Simulation summary

| Compound | Symmetry | Theory | Remark | Result |
|---|---|---|---|---|
| Ag2AsSe3 | #44 | r²SCAN+rVV10 | - | rigidity modulus 7.0 GPa; Young's modulus (Y) 20.0 GPa; Poisson ratio 0.42; mass per unit volume 5.80 g/cc; K 34.6 GPa; elastic anisotropy (universal index) 12 |
| Sc6Ga2Al | P-62m | r²SCAN | - | worst-axis ρ0λ 73.9 ×10⁻¹⁶ Ω m²; transport spin polarization Pt 52 % |
| Cr2Rh3 | #139 | OFR2 | doubtful: it includes the strain energy of another functional's geometry | ΔEf -0.04 eV per atom |
| WNiP | #189 | r²SCAN | - | a-axis plasma energy 2.9 eV; c-axis plasma frequency 3.0 eV |